Computed values

Formula & Space group & Method & Result \\
\hline
YSb & No. 216 & LAK & unit cell volume 350.2 Å³; number of formula units Z 4; volume per atom 43.78 Å³ \\
La$_2$AsN & No. 74 & GGA-PBEsol & cell volume V (Z = 8) 745.5 Å³ \\
K2SCl6 & Fm-3m & MS0 & volume of the unit cell 942.6 Å³; number of atoms in the cell 36 \\
Al$_2$GaIn$_5$N$_8$ & No. 8 & CHGNet 0.3.0 (machine-learned potential) & unit cell volume 446.1 Å³; number of formula units Z 2 \\
ZnHgSTe & No. 160 & LDA & cell volume (hexagonal axes) 304.0 Å³; number of formula units Z 3 \\
Zr$_8$C$_5$ & No. 166 & r²SCAN & conventional cell volume (hexagonal axes, Z = 3) 627.5 Å³ \\
Ni$_2$Pt$_3$CoFe$_2$ & No. 160 & GGA-PBE & volume of the unit cell (hexagonal axes, Z = 3) 318.2 Å³ \\
Tl$_3$Tb & No. 221 & r²SCAN & cell volume V 105.7 Å³; number of formula units Z 1 \\
BiGeS$_4$ & No. 13 & r2SCAN+rVV10 & cell volume (24 atoms) 612.0 Å³ \\
Rb2CePd3S6 & Fmmm & r2SCAN+rVV10 & unit cell volume 2371 Å³; number of formula units Z 8 \\
In$_2$Cu$_4$TiMg & No. 123 & HSEsol & volume of the unit cell (8 atoms) 120.0 Å³; volume per atom 15.00 Å³ \\
ZrNbCo & Fddd & r²SCAN & unit cell volume 797.3 Å³; number of atoms in the cell 48 \\